DFT results

Ge0.90625Si0.09375–Zn0.375Mg0.625S0.5Se0.3125Te0.1875 heterointerface (substrate: GaAs(110))
functional: HSE06 + spin-orbit coupling
valence band offset of the first layer with respect to the second layer: 1.81 eV
calculated Eg(first layer): 0.745 eV
calculated Eg(second layer): 2.83 eV

GaAs–Mg0.6875Zn0.3125S heterointerface (substrate: GaAs(110))
functional: HSE06 + spin-orbit coupling
valence band offset of the first layer with respect to the second layer: 2.232 eV
calculated Eg(first layer): 1.304 eV
calculated Eg(second layer): 3.848 eV